r2SCAN predicts that Rb3Sr2BiO6 (space group No. 12) has a hole mass (at 7° from a) of 3.3 m_e, a hole mass (along b) of 5.4 m_e and a hole mass (at 7° from the normal to the ab plane) of 6.7 m_e.

PET-OMat-S (machine-learned potential) predicts that Ti8N (space group No. 136) has a volume of 15.7 Å³/atom.

r2SCAN gives the (10-1) surface of CaTa2O6 (space group No. 12) (outermost layer O, subsurface O and TaO) an outer atoms move out from slab middle (O) of -0.03 Å.

PBEsol predicts that alpha-quartz GeO2 (space group P3121) (+1.5% uniaxial strain along [1-100], other dimensions held) has a mean electron effective mass of 0.41 m_e.